Calculated properties

| compound | symmetry | method | unit-cell volume (hexagonal axes) [Å³] | number of formula units Z |
|---|---|---|---|---|
| Mo$_{15}$Se$_{19}$ | No. 167 | r²SCAN | 4765 | 6 |